Computed values

r2SCAN+U gives tetragonal Co2K4Rb2O5 (P42/mnm, tetragonal) a nearest neighbours (Co–O) of 1.82 Å, a nearest neighbours (K–O) of 2.60 Å and a nearest neighbours (Rb–O) of 2.97 Å.
r²SCAN gives interstitial calcium (Ca_i) diffusion in wurtzite GaN (q=+2) (remark: this method missed its lab check) a migration barrier (within the (0 0 1) plane) of 1.31 eV.